Computed values

Within DFT (r2SCAN), orthorhombic Ca5Si2As6 in Pbam is found to have a Vzz at the Si nucleus of -1.27 ×10²¹ V/m² and an EFG asymmetry parameter η at the Si site of 0.81. monoclinic Ag3Mg2RuO6 in C2/m was studied in DFT (r2SCAN), where its Vzz at the Mg nucleus equals 0.57 ×10²¹ V/m², its EFG asymmetry parameter η at the Mg site equals 0.59, its absolute value of the nuclear quadrupole coupling constant of magnesium equals 2.76 MHz, its Mg NQR frequency ν_NQR (highest line) equals 0.782 MHz, its Vzz at the Ru nucleus equals 3.03 ×10²¹ V/m² and its EFG asymmetry parameter η at the Ru site equals 0.65. orthorhombic Sc2IrPdAl4 in Amm2 was studied in DFT (r2SCAN), where its Vzz at the Pd nucleus equals 3.83 ×10²¹ V/m², its EFG asymmetry parameter η at the Pd site equals 0.63, its absolute value of the nuclear quadrupole coupling constant of palladium equals 61.1 MHz and its Pd NQR frequency ν_NQR (highest line) equals 17.2 MHz. Within r2SCAN+U, Rb4PbNp3O12 in Im-3m is found to have a Vzz at the Rb nucleus of 3.35 ×10²¹ V/m², an EFG asymmetry parameter η at the Rb site of 0.00, an absolute value of the nuclear quadrupole coupling constant of rubidium of 10.8 MHz, a Rb NQR frequency ν_NQR (highest line) of 5.40 MHz and a Vzz at the Pb nucleus of 0.00 ×10²¹ V/m². Within DFT (r2SCAN), BaCrSeO6 in C2 is found to have a Vzz at the Ba nucleus of -15.9 ×10²¹ V/m², an EFG asymmetry parameter η at the Ba site of 0.13, an absolute value of the nuclear quadrupole coupling constant of barium of 91.0 MHz, a Ba NQR frequency ν_NQR (highest line) of 45.6 MHz, a Vzz at the Cr nucleus of -6.92 ×10²¹ V/m² and an EFG asymmetry parameter η at the Cr site of 0.07. Within DFT (r2SCAN), trigonal BaSrCaMgSi2O8 in P3m1 is found to have a Vzz at the Mg nucleus of -0.152 ×10²¹ V/m², an EFG asymmetry parameter η at the Mg site of 0.00, an absolute value of the nuclear quadrupole coupling constant of magnesium of 0.729 MHz and a Mg NQR frequency ν_NQR (highest line) of 0.219 MHz. tetragonal ordered AuIn0.5Ga0.5Te2 in I-4 was studied in r2SCAN+rVV10, where its Vzz at the In nucleus equals -1.21 ×10²¹ V/m², its EFG asymmetry parameter η at the In site equals 0.00, its absolute value of the nuclear quadrupole coupling constant of indium equals 22.5 MHz, its In NQR frequency ν_NQR (highest line) equals 3.76 MHz, its Vzz at the Ga nucleus equals 0.03 ×10²¹ V/m² and its Vzz at the Te nucleus equals -17.6 ×10²¹ V/m². KPd(SO4)2 in C2/m was studied in DFT (r2SCAN), where its Vzz at the K nucleus equals -2.16 ×10²¹ V/m², its EFG asymmetry parameter η at the K site equals 0.04, its absolute value of the nuclear quadrupole coupling constant of potassium equals 3.15 MHz, its K NQR frequency ν_NQR (highest line) equals 1.58 MHz, its Vzz at the S nucleus equals -3.15 ×10²¹ V/m² and its EFG asymmetry parameter η at the S site equals 0.45. rhombohedral FrK2Ag3Sb2 in R-3m was studied in r2SCAN+rVV10, where its Vzz at the Ag nucleus equals -17.3 ×10²¹ V/m², its EFG asymmetry parameter η at the Ag site equals 0.07, its Vzz at the Sb nucleus equals 6.28 ×10²¹ V/m², its EFG asymmetry parameter η at the Sb site equals 0.00, its absolute value of the nuclear quadrupole coupling constant of antimony equals 82.5 MHz and its Sb NQR frequency ν_NQR (highest line) equals 24.8 MHz. monoclinic C8H8F4I2N2 in P21/c was studied in r2SCAN+rVV10, where its Vzz at the N nucleus equals -7.25 ×10²¹ V/m², its EFG asymmetry parameter η at the N site equals 0.06, its absolute value of the nuclear quadrupole coupling constant of nitrogen equals 3.58 MHz, its N NQR frequency ν_NQR (highest line) equals 2.74 MHz, its Vzz at the I nucleus equals 124 ×10²¹ V/m² and its EFG asymmetry parameter η at the I site equals 0.04. Within r2SCAN+rVV10, orthorhombic In2BiTe in Cmcm is found to have a Vzz at the Bi nucleus of -6.38 ×10²¹ V/m², an EFG asymmetry parameter η at the Bi site of 0.47, an absolute value of the nuclear quadrupole coupling constant of bismuth of 65.1 MHz, a Bi NQR frequency ν_NQR (highest line) of 10.7 MHz, a Vzz at the Te nucleus of 15.3 ×10²¹ V/m² and an EFG asymmetry parameter η at the Te site of 0.24. orthorhombic Na2YCl5 in Cmcm was studied in r2SCAN+rVV10, where its Vzz at the Na nucleus equals -0.25 ×10²¹ V/m², its EFG asymmetry parameter η at the Na site equals 0.55, its absolute value of the nuclear quadrupole coupling constant of sodium equals 0.626 MHz, its Na NQR frequency ν_NQR (highest line) equals 0.329 MHz, its Vzz at the Y nucleus equals 7.62 ×10²¹ V/m² and its EFG asymmetry parameter η at the Y site equals 0.43. Within DFT (r2SCAN), monoclinic CuFeIO6 in Pc is found to have a Vzz at the Cu nucleus of 19.0 ×10²¹ V/m², an EFG asymmetry parameter η at the Cu site of 0.85, an absolute value of the nuclear quadrupole coupling constant of copper of 101 MHz, a Cu NQR frequency ν_NQR (highest line) of 56.4 MHz, a Vzz at the Fe nucleus of 2.21 ×10²¹ V/m² and an EFG asymmetry parameter η at the Fe site of 0.35. Within r2SCAN+rVV10, monoclinic MgGeBr4 in C2/m is found to have a Vzz at the Mg nucleus of 0.155 ×10²¹ V/m², an EFG asymmetry parameter η at the Mg site of 0.16, an absolute value of the nuclear quadrupole coupling constant of magnesium of 0.744 MHz, a Mg NQR frequency ν_NQR (highest line) of 0.222 MHz, a Vzz at the Ge nucleus of 0.86 ×10²¹ V/m² and an EFG asymmetry parameter η at the Ge site of 0.08. trigonal SrGaOsO6 in P312 was studied in DFT (r2SCAN), where its Vzz at the Sr nucleus equals -0.79 ×10²¹ V/m², its EFG asymmetry parameter η at the Sr site equals 0.01, its absolute value of the nuclear quadrupole coupling constant of strontium equals 5.80 MHz, its Sr NQR frequency ν_NQR (highest line) equals 0.967 MHz, its Vzz at the Ga nucleus equals -0.68 ×10²¹ V/m² and its EFG asymmetry parameter η at the Ga site equals 0.57. tetragonal ScAgBi2 in P4/nmm was studied in r2SCAN+rVV10, where its Vzz at the Sc nucleus equals -0.04 ×10²¹ V/m², its EFG asymmetry parameter η at the Sc site equals 0.00, its absolute value of the nuclear quadrupole coupling constant of scandium equals 0.226 MHz, its Sc NQR frequency ν_NQR (highest line) equals 0.048 MHz, its Vzz at the Ag nucleus equals 0.48 ×10²¹ V/m² and its EFG asymmetry parameter η at the Ag site equals 0.00.